First-principles data

Within r2SCAN+rVV10, Sn2Mo3O8 (tin molybdenum oxide) [R3m] is found to have a volume of the conventional unit cell (hexagonal axes) of 604.1 Å³, a number of atoms in the cell of 39 and a volume per atom of 15.49 Å³.
Within AM05, ScZr3O (scandium zirconium oxide) [Pm-3m] is found to have a unit cell volume (5 atoms) of 91.21 Å³.
Within MACE-MPA-0 (machine-learned potential), the Ba-Mg-Au-Ga compound BaMgAu2Ga2 [P-3m1] is found to have a volume of the unit cell of 139.0 Å³ and a number of formula units Z of 1.
theta-Al2O3 was studied in DFT-r2SCAN, where its unit cell volume equals 187.2 Å³ and its number of formula units Z equals 4.
Li2Ga2S3Se [C2] was studied in r2SCAN+D3(BJ)-ATM, where its cell volume equals 327.0 Å³, its number of formula units Z equals 2 and its volume per atom equals 20.44 Å³.
Within DFT-PBE, NaNCO [R3m] is found to have a cell volume V (hexagonal axes) of 182.2 Å³ and a number of atoms in the cell of 12.
B6P2AsSb3 [P3m1] was studied in DFT-r2SCAN, where its unit cell volume equals 182.1 Å³ and its number of atoms in the cell equals 12.
Within DFT-r2SCAN, Hg3NI3 [Pm] is found to have a volume of the unit cell (Z = 1) of 221.7 Å³.
AcS2 [P-1] was studied in DFT-r2SCAN, where its volume of the unit cell equals 464.6 Å³, its number of formula units Z equals 6 and its volume per atom equals 25.81 Å³.
NbWS2Se2 [Cm] was studied in GFN1-xTB (tight binding), where its unit cell volume equals 201.4 Å³, its number of atoms in the cell equals 12 and its volume per atom equals 16.78 Å³.
TaNb5S6 (tantalum niobium sulfide) [P-31m] was studied in DFT-PBEsol, where its unit cell volume equals 181.1 Å³ and its number of formula units Z equals 1.
Within vdW-DF2, the Y-Au compound YAu3 [Pmmn] is found to have a volume of the unit cell of 181.8 Å³ and a number of atoms in the cell of 8.
Within DFT-PBEsol, the Sr-Au-In compound SrAu4In [F-43m] is found to have a unit cell volume of 495.7 Å³ and a number of atoms in the cell of 24.
Within DFT-r2SCAN, Hg2ZnCd3S2Se4 [P1] is found to have a unit cell volume (Z = 1) of 321.0 Å³.
CoGe2 [Cmce] was studied in DFT-PBEsol, where its volume of the unit cell (Z = 8) equals 337.4 Å³.
the Y-Sc-Pd compound YSc4Pd5 [P4/mmm] was studied in PET-OMAD-S (machine-learned potential), where its unit cell volume equals 180.4 Å³ and its number of formula units Z equals 1.
NbCoNiAl [P-43m] was studied in SevenNet-l3i5 (machine-learned potential), where its conventional cell volume (Z = 4) equals 213.2 Å³.
Within DFT-r2SCAN, Mg2TaN3 (magnesium tantalum nitride) [C2/m] is found to have a cell volume of 249.4 Å³ and a number of atoms in the cell of 24.
In5GaAl2N2P6 [Cm] was studied in DFT-PBEsol, where its unit cell volume equals 666.5 Å³ and its number of formula units Z equals 2.
BaAl [Pm-3m] was studied in DFT (LDA), where its unit-cell volume equals 64.94 Å³, its number of atoms in the cell equals 2 and its volume per atom equals 32.47 Å³.
Within DFT-r2SCAN, Ga2GeSiO7 [Cm] is found to have a unit cell volume of 242.1 Å³ and a number of atoms in the cell of 22.
Within DFT-HSE06, Hf2CoNiGe4 [Pm] is found to have a unit-cell volume of 122.7 Å³ and a number of atoms in the cell of 8.
ordered Cs2.5K0.5TeH [I4/mmm] was studied in PBE+D3(BJ), where its volume of the unit cell (20 atoms) equals 784.8 Å³.
IrPdCoNiSi2 [Pmm2] was studied in DFT-PBEsol, where its unit cell volume (6 atoms) equals 73.28 Å³.
Within DFT-PBEsol, SnGe3 (tin germanide) [P-4m2] is found to have a volume of the conventional unit cell of 102.8 Å³, a number of formula units Z of 1 and a volume per atom of 25.69 Å³.
Within DFT-r2SCAN, the Nb-Co-Ti compound NbCo6Ti5 [Cmmm] (remark: doubtful) is found to have a unit cell volume of 325.2 Å³, a number of formula units Z of 2 and a volume per atom of 13.55 Å³.
Rb4HfTe4 [I-42m] was studied in DFT-r2SCAN, where its conventional cell volume equals 831.0 Å³ and its number of atoms in the cell equals 18.
Ba2ZrTiO6 [Pmm2] was studied in PET-MAD-S 1.6 (machine-learned potential), where its volume of the unit cell equals 139.7 Å³ and its number of atoms in the cell equals 10.
Within DFT-r2SCAN, LuInO3 (lutetium indium oxide) [P63cm] is found to have a unit cell volume of 407.7 Å³ and a number of atoms in the cell of 30.
Within DFT-r2SCAN, Ba3GeO4 [P4/mmm] is found to have a volume of the unit cell (Z = 1) of 157.1 Å³.
Within DFT-r2SCAN, Mg2Fe2O5 [Cmcm] is found to have a volume of the conventional unit cell of 349.6 Å³ and a number of atoms in the cell of 36.
CoNi4Si10 (cobalt nickel silicide) [I4/mmm] was studied in GFN1-xTB (tight binding), where its unit-cell volume equals 439.6 Å³, its number of formula units Z equals 2 and its volume per atom equals 14.65 Å³.